{"compound": "Sc3Ni4Ge4", "space_group": "Immm", "method": "PBE", "cell volume V (22 atoms) [Å³]": 335.1}
{"compound": "Ca2MgTl3", "space_group": "P4/mmm", "method": "r2SCAN", "cell volume V (6 atoms) [Å³]": 161.0}
{"compound": "Y2HfGa5", "space_group": "I4mm", "method": "LDA", "cell volume V (16 atoms) [Å³]": 299.5, "volume per atom [Å³]": 18.72}
{"compound": "MnCr2SnO6", "space_group": "R3", "method": "HISS", "cell volume V (hexagonal axes, 30 atoms) [Å³]": 315.8}
{"compound": "Hf4NbWAl6", "space_group": "C2/m", "method": "MS-PBEl", "cell volume V [Å³]": 423.0, "number of formula units Z": 2}
{"compound": "NaLiCu2O2", "space_group": "Immm", "method": "r2SCAN", "cell volume V [Å³]": 320.1, "number of atoms in the cell": 24}
{"compound": "Ga2TeSe", "space_group": "P2/m", "method": "LDA", "cell volume V (8 atoms) [Å³]": 210.0, "volume per atom [Å³]": 26.24}
{"compound": "Sr2GaPN4", "space_group": "P4mm", "method": "PET-OMat-S (machine-learned potential)", "cell volume V [Å³]": 108.9, "number of formula units Z": 1}
{"compound": "Sn3Ge2Si3", "space_group": "Cm", "method": "HSE06", "cell volume V [Å³]": 415.7, "number of atoms in the cell": 16, "volume per atom [Å³]": 25.98}
{"compound": "KAsSe2", "space_group": "Cc", "method": "revPBE", "cell volume V (32 atoms) [Å³]": 1212}
{"compound": "spinel Si3N4", "method": "vdW-DF3-opt2", "cell volume V [Å³]": 468.7, "number of atoms in the cell": 56}
{"compound": "Mg2ZnBeTe4", "space_group": "Cm", "method": "r2SCAN+rVV10", "cell volume V (Z = 2) [Å³]": 466.9, "volume per atom [Å³]": 29.18}
{"compound": "W2MoTaS8", "space_group": "P3m1", "method": "GFN1-xTB (tight binding)", "cell volume V (Z = 1) [Å³]": 205.5}
{"compound": "Cs2CO3", "space_group": "P21/c", "method": "HSE06+D3", "cell volume V [Å³]": 490.1, "number of formula units Z": 4}
{"compound": "Cs5NaSe3", "space_group": "P-62m", "method": "PET-OMAD-S (machine-learned potential)", "cell volume V (Z = 1) [Å³]": 394.3}
{"compound": "La3Se4", "space_group": "I-43d", "method": "MS2", "cell volume V [Å³]": 734.7, "number of formula units Z": 4}
{"compound": "Mo2RhNi", "space_group": "I4/mmm", "method": "MACE-MPA-0 (machine-learned potential)", "cell volume V [Å³]": 112.7, "number of formula units Z": 2}
{"compound": "Zn4TeSe3", "space_group": "P-43m", "method": "PBE", "cell volume V (8 atoms) [Å³]": 200.1}
{"compound": "CdHgSTe", "space_group": "R3m", "method": "PBE", "cell volume V (hexagonal axes) [Å³]": 376.9, "number of formula units Z": 3}
{"compound": "Li2GeAs2", "space_group": "Ibam", "method": "r2SCAN", "cell volume V [Å³]": 421.0, "number of formula units Z": 4}
{"compound": "La2Pt3ZnSn4", "space_group": "P-4m2", "method": "PET-MAD-S 1.6 (machine-learned potential)", "cell volume V [Å³]": 227.5, "number of formula units Z": 1}
{"compound": "Sc2ZrN2", "space_group": "Immm", "method": "HSE06", "cell volume V [Å³]": 140.5, "number of formula units Z": 2}
{"compound": "ZrSnSSe3", "space_group": "Cm", "method": "r2SCAN+D3(BJ)-ATM", "cell volume V (Z = 2) [Å³]": 308.9}
{"compound": "Cr3Si", "space_group": "Pm-3n", "method": "r2SCAN", "cell volume V [Å³]": 89.90, "number of formula units Z": 2, "volume per atom [Å³]": 11.24}